{"compound": "trigonal intermetallic Ti5Mn7", "space_group": "P-3m1", "method": "r2SCAN meta-GGA", "plasma frequency [eV]": 2.78, "square root of the mean-square Fermi velocity [×10⁵ m/s]": 2.60, "figure of merit ρ0λ [×10⁻¹⁶ Ω m²]": 18.3, "lowest plasma frequency ωp [eV]": 2.21, "ħω_p (max) [eV]": 3.03, "resistivity × MFP along the best axis [×10⁻¹⁶ Ω m²]": 16.3}
{"compound": "tetragonal intermetallic V2CrNi", "space_group": "P4/mmm", "method": "r2SCAN meta-GGA", "wavelength of the dip in reflectivity [nm]": 530, "R at the reflectance dip [%]": 54}
{"compound": "orthorhombic intermetallic Y3Ga2Al3", "space_group": "Cmcm", "method": "r2SCAN meta-GGA", "avg. Bader charge (Y) [e]": 1.47, "avg. Bader charge (Ga) [e]": -1.94, "avg. Bader charge (Al) [e]": -0.17}
{"compound": "holmium monosulfide (100) deposited on copper aluminum ditelluride (103), lattice match 2", "method": "r2SCAN+rVV10", "remark": "this method failed a lab check: work of separation", "separation work [J m⁻²]": 0.918}
{"compound": "monoclinic aluminum vanadate (AlVO4)", "space_group": "C2/m", "method": "r2SCAN+U", "calculated min. direct gap [eV]": 2.79}
{"compound": "Cd2Zn2SeS3", "space_group": "C2", "method": "DFT-LDA", "min. optical phonon freq. at Γ (imag. as negative) [1/cm]": 59.75}
{"compound": "Zr2PtSi2", "space_group": "Immm", "method": "the Boltzmann equation for a metal (on r2SCAN's electron-phonon coupling, with PBEsol's spin-orbit correction)", "electron MFP at 300 K (r²SCAN, incl. SOC correction if any) [nm]": 6.5, "electron-phonon resistivity ρe-ph at T = 300 K [micro-ohm cm]": 23.44, "line resistivity at 8 nm linewidth and 300 K (square cross-section, r2SCAN with any spin-orbit coupling correction) [micro-ohm cm]": 30.1, "electron Drude lifetime τD at T = 300 K from r2SCAN, with spin–orbit correction if any [fs]": 12.4, "resistivity anisotropy ρ_max/ρ_min (r2SCAN, with any spin-orbit correction)": 2.00, "phonon-limited resistivity at 300 K along the most conductive direction (r2SCAN, with any spin-orbit correction) [micro-ohm cm]": 17.86}
{"compound": "K2PtSe2", "space_group": "Immm", "method": "r2SCAN+rVV10", "conduction-band density-of-states effective mass [m₀]": 2.5, "Nc at 300 K [per cm³]": 1e+20, "ΔE to next CB [eV]": 2.26, "hole effective mass [m₀]": 1.7, "mh* (DOS) [m₀]": 3.2, "effective DOS Nv (T = 300 K) [per cm³]": 1.5e+20}
{"compound": "tetragonal Sr2YMn3O8 (strontium yttrium manganese oxide)", "space_group": "P4/mmm", "method": "r2SCAN+U", "phonon band centre [1/cm]": 302, "TD derived from the average phonon frequency [K]": 579, "largest phonon DOS gap [1/cm]": 0, "zero-point energy [meV/atom]": 56.1, "isochoric specific heat capacity (298 K) [J g⁻¹ K⁻¹]": 0.515}
{"compound": "orthorhombic intermetallic Sr2CaPd2", "space_group": "Immm", "method": "r2SCAN meta-GGA", "reflectance at 450 nm [%]": 38, "reflectance at 550 nm [%]": 48, "reflectance at 633 nm [%]": 56, "reflectance at 650 nm [%]": 58}
{"compound": "cubic intermetallic SrCaZnGa", "space_group": "F-43m", "method": "HSEsol", "electronic DOS in a window of about ±0.2 eV centered on the Fermi energy [states/eV per atom]": 0.504, "modulus of rigidity (Hill average) [GPa]": 22.95, "Hill Young's modulus EH [GPa]": 56.56, "C11 [GPa]": 51.40, "C12 [GPa]": 27.09, "C44 [GPa]": 35.08}
{"compound": "tetragonal HoFe2Si2 (holmium iron silicide)", "space_group": "I4/mmm", "method": "r2SCAN meta-GGA", "remark": "4f moments left out", "slope of ln(magnetic moment) vs. ln(volume)": 0.72, "bulk modulus (K) [GPa]": 130}
{"compound": "tetragonal BaRhAl4Si2 (barium rhodium aluminum silicide)", "space_group": "P4/mmm", "method": "DFT (PBEsol)", "compression modulus [GPa]": 93}
{"compound": "triclinic intermetallic Mn4Pd7Au", "space_group": "P-1", "method": "r2SCAN meta-GGA", "PDOS(EF) of manganese 3d orbitals per eV per atom of Mn": 0.26, "PDOS(EF) of palladium 4d orbitals per eV per atom of Pd": 0.27, "PDOS(EF) of gold 5d orbitals per eV per atom of Au": 0.14}
{"compound": "tetragonal BaLa5Se8 (barium lanthanum selenide)", "space_group": "I-4", "method": "r2SCAN+rVV10", "magnetic moment per atom [μB per atom]": 0.0}
{"compound": "tetragonal strontium tungstate (SrWO4)", "space_group": "P4/nbm", "method": "r2SCAN meta-GGA", "Pugh's ratio B/G": 1.96, "P-wave velocity VP [km s⁻¹]": 4.34, "transverse sound velocity [km s⁻¹]": 2.39, "Debye-averaged speed of sound [km s⁻¹]": 2.67, "ΘD [K]": 325, "κ_min [W/(m·K)]": 0.85}